Computed values

compound	space group	theory	magnetic moment [μB/atom]
LaNi2RuB2	Cmmm	r2SCAN	0.00
CuCd2(PO4)2	P-1	PBE	0.00